DFT results

BeMoSi (Fdd2, no. 43)
functional: DFT (PBEsol)
total spin moment: 0.00 μB per formula unit